Calculated properties

According to r2SCAN, Ba2Sb (space group I4/mmm) (-1.5% uniaxial strain along [110]) has an energy relative to the unstrained cell of 1.262 meV/atom and a uniaxial stress, positive in tension of -0.641 GPa.

According to HSE06+SOC, YB4 (space group P4/mbm) has a undoped conductivity over relaxation time (a, 300 K) of 170 ×10¹⁸ per Ω m s, a undoped conductivity over relaxation time (a, 600 K) of 170 ×10¹⁸ per Ω m s, a undoped conductivity over relaxation time (a, 900 K) of 170 ×10¹⁸ per Ω m s, a undoped conductivity over relaxation time (c, 300 K) of 370 ×10¹⁸ per Ω m s, a undoped conductivity over relaxation time (c, 600 K) of 370 ×10¹⁸ per Ω m s and a undoped conductivity over relaxation time (c, 900 K) of 380 ×10¹⁸ per Ω m s.

According to r2SCAN+rVV10, IrI2Cl (space group C2/m) has a computed least direct gap of 1.45 eV and a computed band gap with spin-orbit coupling of 1.35 eV.

At the r2SCAN+U level, NiAu<sub>2</sub>O<sub>4</sub> (space group #139) (temperature: 300, grain: 50) shows a lattice thermal conductivity along c at 300 K by the Boltzmann equation in r2SCAN+U of 24.97 W/(m K) and a share of the lattice thermal conductivity in r2SCAN+U at 300 K that is left in grains of 50 nm of 31 %.

According to r2SCAN, ZnNi<sub>2</sub>O<sub>4</sub> (space group #88) has a net magnetic moment of 0.3 μB/atom.

According to r2SCAN+U, the (10-10) surface of Ba<sub>3</sub>MnSn<sub>2</sub>O<sub>9</sub> (space group #164) (terminated by a half-occupied layer of O over BaMnO, from the bulk band edges) has a surface electron affinity of 4.9 eV.

At the r2SCAN level, SrRuRhP<sub>2</sub> (space group #119) shows a unscreened plasma energy of free electrons of 3.64 eV, a least unscreened plasma energy over polarisations of 2.40 eV, a lowest plasmon of 17.71 eV, a sunlight absorbed by an opaque piece of 55 %, a daylight through a 10 nm film of 33 % and a width of hyperbolic range of 0.00 eV.

According to r2SCAN, MnRh<sub>5</sub>Zn<sub>6</sub> (space group #71) has a states at the Fermi level of 0.28 per eV per atom.